{"formula": "BeAl2C2", "sg": "R-3m", "xc": "DFT (r2SCAN)", "cell volume (hexagonal axes) [Å³]": 302.7, "number of formula units Z": 6}
{"formula": "CoIrGe2", "sg": "Pmn21", "xc": "r²SCAN-L", "cell volume (8 atoms) [Å³]": 118.7}
{"formula": "niobium(V) fluoride (NbF5)", "sg": "P4/n", "xc": "vdW-DF", "cell volume [Å³]": 170.0, "number of atoms in the cell": 12, "volume per atom [Å³]": 14.17}
{"formula": "MoOCl", "sg": "P21/m", "xc": "r²SCAN+rVV10", "cell volume [Å³]": 102.9, "number of atoms in the cell": 6, "volume per atom [Å³]": 17.15}
{"formula": "FeCo14Ir", "sg": "Amm2", "xc": "DFT (r2SCAN)", "cell volume [Å³]": 354.9, "number of atoms in the cell": 32, "volume per atom [Å³]": 11.09}
{"formula": "In2BN3", "sg": "P3m1", "xc": "PET-OMat-S (machine-learned potential)", "cell volume [Å³]": 152.6, "number of atoms in the cell": 12}
{"formula": "Li2CoTiO4", "sg": "C2/m", "xc": "CHGNet 0.3.0 (machine-learned potential)", "cell volume (Z = 2) [Å³]": 149.8}
{"formula": "manganous ferrocyanide (Mn2Fe(CN)6)", "sg": "P-31m", "xc": "DFT (r2SCAN)", "cell volume [Å³]": 199.3, "number of atoms in the cell": 15, "volume per atom [Å³]": 13.29}